Calculated properties

FeGaO3 (P63/mmc) by r2SCAN+U -> unit cell volume (10 atoms) 105.1 Å³
W2MoS6 (P3m1) by r2SCAN+rVV10 -> conventional cell volume 162.8 Å³, number of formula units Z 1
TiCo3 (P63/mmc) by PBEsol -> unit cell volume (16 atoms) 179.7 Å³, volume per atom 11.23 Å³
layered LiCoO2 by HSE06 -> conventional cell volume (hexagonal axes, 12 atoms) 94.80 Å³
MgZrSnO4 (C2/m) by r2SCAN+rVV10 -> conventional cell volume (Z = 20) 1989 Å³
WMo2N (P21/m) by r2SCAN -> unit-cell volume 310.6 Å³, number of formula units Z 6
Li5InO4 (C2/m) by r2SCAN -> unit cell volume 181.8 Å³, number of atoms in the cell 20
SnWTe4 (P2/m) by PBEsol -> unit-cell volume 168.9 Å³, number of atoms in the cell 6, volume per atom 28.14 Å³
ZrGe2N4 (I-42d) by PBEsol -> cell volume 324.6 Å³, number of formula units Z 4
TiW2Re (Pmma) by r2SCAN -> cell volume V (Z = 2) 123.9 Å³
hexagonal-diamond Ge by PET-OMAD-S (machine-learned potential) -> cell volume V (4 atoms) 91.07 Å³, volume per atom 22.77 Å³
Sr2HfMnO6 (P4/mmm) by PBEsol (remark: not the ground state) -> volume of the unit cell 124.0 Å³, number of formula units Z 1